LDA gives Pt₂NiPdSi₂ (No. 115) (SL with (m, n) = (1, 1)) a density of states within about 0.4 eV of the Fermi level of 0.410 states/eV per atom. LDA predicts that NaSnO(PO₄) (No. 15) has a volume of 11.6 Å³/atom.